Computed values

formula  symmetry  case  functional  remark  result  experiment
InBr2F  C2/m  -  r2SCAN+rVV10  -  in-plane electron effective mass 0.49 m_e; electron effective mass mn* (density of states) 0.49 m_e; electron effective density of states (Nc) at 300 K 8.5e+18 cm^-3; energy separation between the two lowest conduction bands 0.95 eV; valence-band hole effective mass 2.6 m_e; in-plane hole effective mass m*h,∥ 3.2 m_e  -
Al₃LuNi₂  P6/mmm  -  DFT-r2SCAN  -  ħω_p,a 3.9 eV; ωp (E ∥ c) 5.0 eV  -
Sc4SiS8  F-43m  -  DFT-r2SCAN  -  computed electronic band gap 0.77 eV  -
Ag2CrTi2S6  C2/m  -  DFT-r2SCAN  -  spacing between the uppermost valence band and the next one of like spin 0.54 eV  -
Ca₂Si₃  Cmcm  -  DFT-r2SCAN  -  absorption cross section per unit volume of a small sphere in water from 400 to 700 nm 16 μm²/μm³; absorption cross section per unit volume of a small sphere in water from 700 to 1350 nm 11 μm²/μm³  -
Au₅Ba₂Ge₂  P4/mmm  -  DFT-r2SCAN  -  wavelength of the dip in reflectivity 450 nm; reflectivity at the bottom of the spectral dip 32 %  -
orthorhombic AuSn₄(010)/cubic PbTe(100)  -  -  r2SCAN+rVV10  -  shortest interatomic distance across the interface 2.92 Å  -
AlSbO4  P21/c  -  DFT-r2SCAN  -  elastic shear modulus 129 GPa; elastic modulus 322 GPa  -
AlGa₂N₃  Cmc2₁  -  r2SCANh  -  magnetic moment per atom 0.00 μB per atom  -
Ag₄CuLa₅  P4/mmm  -  DFT-r2SCAN  -  C11 74.3 GPa; C12 43.7 GPa; C13 45.5 GPa; C33 72.7 GPa; C44 22.2 GPa; C66 21.6 GPa  -
LiAlTiO4  P4322  -  DFT-HSE06  -  computed min. direct gap 4.74 eV  -
AlBaNiSi₂  P-3m1  -  DFT-r2SCAN  -  atomic volume 20.2 Å3/atom  -
Cd2GeSiP4  I-4  P vacancy  r2SCAN with HSE06 band edges  -  ZPL energy for electron capture by the 0 charge state 1.22 eV; dFC (electron capture, initial charge state 0) 0.59 eV; average phonon energy for electron capture in charge state 0 20 meV; classical barrier for electron capture by multiphonon emission at a center of charge 0 0.17 eV; emission maximum assuming radiative electron capture by a center of charge 0 0.63 eV; full width at half maximum of the emission band at 300 K for electron capture at charge 0 0.42 eV  -
K₂MgSe₄Zr  P2/m  -  r2SCAN+rVV10  -  atomic volume 25.8 Å3/atom  -
SrB₂O(OH)₆·2H₂O  P-1  -  r2SCAN+rVV10  -  Bader partial charge averaged over Sr sites 1.68 e; Bader partial charge averaged over H sites 0.63 e; Bader partial charge averaged over B sites 2.44 e; Bader partial charge averaged over O sites -1.42 e  -
AlB₃Ga₂N₂P₄  Cm  -  DFT-HSE06  -  a 17.41 Å; lattice parameter b 3.296 Å; c-axis lattice parameter 5.798 Å; crystal density 3.707 g/cc; avg. NN distance rNN 1.868 Å; β (conventional cell) 109.1 °  -
Al₇Fe₅La  Imm2  -  DFT-r2SCAN  -  magnetization 0.67 T; spin polarization P at the Fermi energy -39 %  Al7Fe5La (phase not stated): saturation moment per atom 0.415 μB (iron magnetization per formula unit)
As₂Ni₈Sn  P-1  -  DFT-r2SCAN  -  resistivity–mean free path product along the worst axis 23.3 ×10⁻¹⁶ Ω m²  -
Ba₂Li₃N₄Ta  C2/c  (100) face, top layer Li, then Ba, from the bulk band edges  DFT-r2SCAN  -  CBM depth below vacuum -0.11 eV  -
Mn3Co2  P4132  -  DFT-r2SCAN  -  K0 119 GPa  -
CsO₇Rb₂U₂  Cmcm  -  r2SCAN+U  -  total spin moment (SOC included) 0.94 μB per formula unit  -
Mg₂P₂Se₆  R-3  V_Mg  DFT-HSE06  further charges may be stable  (1+/0) thermodynamic transition level above the valence band edge 0.12 eV; (1+/0) thermodynamic transition level below the conduction band edge 2.88 eV; (0/2-) thermodynamic transition level above the valence band edge 0.94 eV; (0/2-) thermodynamic transition level below the conduction band edge 2.06 eV  -
LaYAl  P-6m2  -  DFT-r2SCAN  -  lanthanum electric field gradient (Vzz) 10.2 ×10²¹ V/m²; La quadrupolar asymmetry parameter ηQ 0.00; magnitude of e²qQ/h at the La site 50.9 MHz; highest NQR transition frequency for La 10.9 MHz  -
TiSi2-type RuAl₂(001)/orthorhombic BaZnOS(010)  -  -  r2SCAN+rVV10  -  W_sep 1.05 J m-2; shortest interatomic distance across the interface 2.43 Å; interface dipole Δ 1.06 eV  -
Cu₂HgSe₂SiTe₂  Fmm2  -  r2SCAN+rVV10  without LO-TO splitting  highest phonon wavenumber at q = 0 (without LO–TO splitting) 383 1/cm  -
La₃MnSi₅  P-62m  -  DFT-r2SCAN  -  K0 86 GPa  -
wulfenite (MoO₄Pb)  -  -  DFT-r2SCAN  -  magnetic moment per atom 0.00 μB per atom  -
BiMgPSr₂  P4/mmm  -  DFT-r2SCAN  -  atomic volume 32.8 Å3/atom  -
CaO  -  V_O, under the most favorable growth conditions for the defect  r2SCAN with HSE06 band edges  further charges may be stable  formation energy for EF in the middle of the band gap -0.35 eV  -
CeCuBr6  C2/m  -  DFT-HSE06  -  computed electronic band gap 1.86 eV  -
Mg2Ti2GaB5  P-3m1  -  DFT-r2SCAN  -  elastic shear modulus 90 GPa; elastic modulus 221 GPa  -
CsCl-type YbPd(110)/orthorhombic P₂O₅(100)  -  -  r2SCAN+rVV10  -  shortest interatomic distance across the interface 2.49 Å; interface dipole Δ -0.375 eV  -